{"formula": "CdNb2S7Zn", "sg": "C2, No. 5", "xc": "DFT (PBE)", "unit-cell volume (Z = 2) [Å³]": 542.3, "volume per atom [Å³]": 24.65}